| Formula | Space group | Case | Method | Remark | Result |
|---|---|---|---|---|---|
| defect chalcopyrite CdAl2Te4 | - | Al vacancy, 2b site (0, 0, 0.5), under growth conditions most favorable to the defect | r²SCAN+rVV10 with HSE06 band edges | further charges may be stable | formation energy (charge -3, Fermi level at VBM) 5.90 eV |
| amorphous Hf0.9Al0.05La0.05O0.78N0.78 | - | - | r²SCAN+rVV10 | a learned potential made the glass | electronic contribution to the dielectric constant 5.85; zero-frequency dielectric constant 24.2 |
| BeSnAsP | Cc, No. 9 | Ga replacing Sn | the study of a defect (r²SCAN, against HSE06's band edges) | - | ΔHf of the defect at EF = E_VBM + Eg/2 in its most favorable growth limit 0.06 eV |
| TiMoS3Se | P3m1 | - | LDA | - | electronic density of states near the Fermi level (within about 0.2 eV) 0.358 states/eV per atom |
| AlB2-type zirconium diboride | P6/mmm, No. 191 | - | r2SCAN | - | magnitude of CQ(B) 0.090 MHz; highest pure quadrupole resonance frequency of boron 0.045 MHz |
| SrHfP2 | R-3m, No. 166 | - | r2SCAN | - | bulk modulus B 83 GPa |
| Sr12Zn6Al | Im-3, No. 204 | - | r2SCAN | - | dNN(Zn–Zn) 2.53 Å; minimum Sr–Zn interatomic distance 3.24 Å; minimum Sr–Al interatomic distance 3.88 Å |
| tetragonal tin monoxide | - | Y replacing Sn neighboring Y replacing Sn | HSE06 | - | binding energy (Y_Sn^1+ + Y_Sn^1+ → (Y_Sn–Y_Sn)^2+, > 0 is attractive) 0.25 eV |
| Cs4AgSb2Cl12 | R-3m, No. 166 | - | r²SCAN+rVV10 | - | average partial charge on cesium by Bader partitioning 0.88 e; average partial charge on silver by Bader partitioning 0.72 e; average partial charge on antimony by Bader partitioning 1.75 e; average partial charge on chlorine by Bader partitioning -0.65 e |
| CaSc3Rh4 | R-3m, No. 166 | - | r2SCAN | - | ΔEf -0.9 eV atom⁻¹ |
| Ti2PtCu | I4/mmm | - | r2SCAN | - | mean interband ε″ (800–2500 nm) 37 |
| Ni2Co3Cu3Al2 | Pm, No. 6 | - | MACE-MPA-0 (machine-learned potential) | - | mean atomic volume 12 Å³ per atom |
| Zr3CoZn | C2/m | - | r2SCAN | - | ΔEf -0.1 eV atom⁻¹ |
| CdAlSbS | R3m, No. 160 | - | r²SCAN+rVV10 | - | ρ 4.51 g/cm³; decomposition energy (negative if stable) 36 meV atom⁻¹; cohesive energy of the solid 3.29 eV atom⁻¹ |
| CuAuIn | Imma, No. 74 | - | r2SCAN | - | real part of the dielectric function at 633 nm -14; imaginary permittivity ε″ at 633 nm 20 |
| Ca2Sc2Ge2O | I4/mmm | - | r2SCAN | - | average Bader volume of Ca 15.0 Å³; average Bader volume of Sc 11.0 Å³; average Bader volume of Ge 39.6 Å³; average Bader volume of O 13.1 Å³ |